First-principles data

crystal & space group & system & functional & remark & result \\
\hline
WLa$_3$O$_6$Cl$_3$ & P6$_3$/m & - & r²SCAN & - & net magnetic moment μ 0.00 Bohr magnetons per atom \\
Tb7RhI12 & R-3 & - & HSE & 4f levels left out & computed energy gap 0.45 eV \\
MoO(OH) & I4/m & - & r²SCAN+U & - & shear modulus μ 19 GPa; elastic modulus 51 GPa \\
scandium(III) sulfide & R$\bar{3}$c & - & r²SCAN & - & cell volume per atom 21.2 A^3/atom \\
Li5AlO4 & Pbca & F on O's site, site 8c at 0.23 0.24 0.75 & HSE & further charges may be stable & transition level (−1/+1) above E$_v$ 5.64 eV; transition level (−1/+1) below E$_c$ 0.99 eV \\
Mg2NiRh2PdZn2 & P-4m2 & - & r²SCAN & - & unscreened Drude plasma frequency ħω_p 5.32 eV; smallest eigenvalue of the unscreened plasma frequency tensor 5.23 eV; energy of the lowest plasmon mode 13.35 eV; negative of the ratio of the real to the imaginary part of the permittivity at 633 nm 0.27; absorptance averaged over the solar spectrum in the opaque limit 40 %; VLT (10 nm film) 27 % \\
InAgLa & P$\bar{6}$2m & - & r²SCAN & - & La 5d PDOS per atom integrated over occupied states 2.2; barycentre of the filled part of the La 5d band referenced to the Fermi energy -1.97 eV; La 4f PDOS per atom integrated over occupied states 0.1; barycentre of the filled part of the La 4f band referenced to the Fermi energy -1.46 eV; Ag 4d PDOS per atom integrated over occupied states 9.7; barycentre of the filled part of the Ag 4d band referenced to the Fermi energy -5.32 eV \\
Al$_2$Fe & Fddd & at 600 K & r²SCAN & - & cutoff frequency for 50% of the phonon heat transport in 100 nm grains 146 cm⁻¹; cutoff frequency for 90% of the phonon heat transport in 100 nm grains 320 cm⁻¹ \\
TiHfCN & R3m & - & r²SCAN, with independent particles & - & k$_{film}$(365 nm) 1.68; film RI at 365 nm 2.92 \\
gallium antimonide & - & +0.75% shear strain between [110] and [001] & PET-OMat-S (machine-learned potential) & - & energy relative to the unstrained structure 0.212 meV/atom; τ$_{shear}$ 0.296 GPa \\
LaMoP$_2$O$_8$ & P$\bar{3}$m1 & - & r²SCAN+U & - & paramagnetic Curie–Weiss temperature -56 K \\
In$_3$ZnLa & I4mm & - & r²SCAN & - & Fermi-level density of states 0.20 per eV per atom \\
MgHg3S2Se2 & R3m & +2% biaxial strain in the (0001) plane, other dimensions held & HSE & - & computed minimum direct energy gap 0.440 eV \\
YPt5Al & P4/mmm & - & r²SCAN & - & B$_0$ 183 GPa \\
Zn$_4$TiMg & Pmmm & - & r²SCAN & metallic, and in good metals electrons carry most of the heat & Pugh's ductility index (B/G) 1.60; longitudinal elastic wave velocity (v$_l$) 5.22 km s⁻¹; shear wave velocity 3.05 km s⁻¹; v$_m$ 3.38 km s⁻¹; Debye temperature (Θ$_D$) 403 K; theoretical minimum κ$_L$ 1.0 W/(m K) \\
tetragonal SrHCl(001)/SiC(110) [F$\bar{4}$3m] & - & - & r²SCAN+rVV10 & - & interface separation energy 0.27 J/m2; shortest film–substrate distance 2.39 Å; interface dipole -0.83 eV \\